Task: estimate the r2SCAN with spin–orbit coupling result for Ba2Ca2Bi2Se in I4/mmm (remark: The undoped crystal's own electrons and holes change the coefficient by 10 μV/K or more up to 10¹⁸ per cm³ at 600 K and up to 10¹⁹ at 900 K, and the second set's often at heavier doping and lower temperature too. Those values hang on the gap, and on giving electrons and holes the same relaxation time. r2SCAN usually makes a gap too narrow. HSE06 gives these bands a gap of 0.45 eV).
Answer: ratio of electrical conductivity to relaxation time at room temperature without doping 0.0024 ×10¹⁸ per Ω m s, ratio of electrical conductivity to relaxation time at 600 K without doping 0.16 ×10¹⁸ per Ω m s and ratio of electrical conductivity to relaxation time at 900 K without doping 0.77 ×10¹⁸ per Ω m s

Task: estimate the r2SCAN with spin–orbit coupling result for CsYbBr3 in Pm-3m.
Answer: spin-splitting energy ΔE (VB) 0.00 meV, valence-band spin-splitting constant 0.00 eV Å, CB spin splitting 0.00 meV and k-linear conduction-band spin-splitting coefficient 0.00 eV Å

Task: estimate the r2SCAN meta-GGA result for Sc4SbSe2S in P2/m.
Answer: elastic shear modulus 49.7 GPa, Young's modulus 125 GPa, transverse contraction ratio 0.25, crystal density 4.86 g/cm^3, bulk modulus 84.4 GPa and elastic anisotropy (universal index) 0.91

Q: What does HSE06 hybrid DFT give for K2LiGaF6 in Fm-3m (at 7.5 GPa)?
A: The average volume per atom is 11.5 Å3/atom.

Task: estimate the r2SCAN meta-GGA result for the 119Sn nuclear gamma resonance (NGR) spectrum of In3Ga4Sn2 in P-1.
Answer: Sn Mössbauer shift δ (w.r.t. CaSnO3 or SnO2) 2.63 mm/s, tin quadrupole splitting Δ -0.45 mm/s, V_zz(Sn) 5.39 ×10²¹ V/m² and η of the EFG at Sn 0.30

Q: What does r2SCAN meta-GGA give for Ce3CuSnS7 in P6_3?
A: The abs(m_spin) on Ce (SOC) is 0.98 μ_B and the total m_s (with SOC) is 2.97 μB per formula unit.

Task: estimate the HSE06 hybrid DFT result for Cl on the O site in magnesium orthosilicate (Mg2SiO4) in P-3m1 (site multiplicity 6, Wyckoff letter i, coordinates 0.19, 0.81, 0.22).
Answer: (−1/+1) thermodynamic transition level above the valence band edge 5.11 eV and (−1/+1) thermodynamic transition level below the conduction band edge 1.56 eV

Task: estimate the r2SCAN meta-GGA result for Ir2NbSi in Cmcm.
Answer: average volume per atom 14.8 Å3/atom